* amorphous Zr76La16Hf8 oxide: r2SCAN+rVV10 (remark: a learned potential made the glass) harmonic heat capacity (500 K) 0.481 J/(g K), harmonic heat capacity (600 K) 0.496 J/(g K)
* Mg1 Sn1 in Pm-3m, cubic: PBEsol+U (remark: doubtful) mean Fermi velocity 13.09 10⁵ m/s
* As4 Pt1 Rh3 Sr2 in P-4m2, tetragonal: r2SCAN mean Bader charge (Sr) 1.41 e, mean Bader charge (Rh) -0.42 e, mean Bader charge (Pt) -0.64 e, mean Bader charge (As) -0.23 e
* Co1 Cu1 F6 Mg1 in C2/c, monoclinic: r2SCAN+U and HSE06 strongest infrared line 396 cm-1, strongest infrared line's intensity 523 km/mol, total infrared intensity 2192 km/mol, highest polar longitudinal frequency 594 cm-1
* I3 Na7 O2 in I4/mmm, tetragonal: r2SCAN elastic constant (C11) 53.5 GPa, elastic constant (C12) 15.8 GPa, elastic constant (C13) 14.1 GPa, elastic constant (C33) 45.6 GPa, elastic constant (C44) 14.1 GPa, elastic constant (C66) 21.3 GPa
* barium fluorosilicate in R-3m, rhombohedral, electrons in the conduction band: r2SCAN + SOC Seebeck coefficient at 900 K (doping 1e+18 per cm³) -548 μV/K, Seebeck coefficient at 900 K (doping 1e+19 per cm³) -351 μV/K, Seebeck coefficient at 900 K (doping 1e+20 per cm³) -167 μV/K
* NbMo6Cr in Amm2: r2SCAN formation energy 0.03 eV/atom
* Ag2 Cl6 Mo1 Tl1 in R-3, rhombohedral: r2SCAN+U+rVV10 energy above hull 33 meV/atom, density 4.48 g/cm³, formation energy with spin-orbit coupling -0.960 eV/atom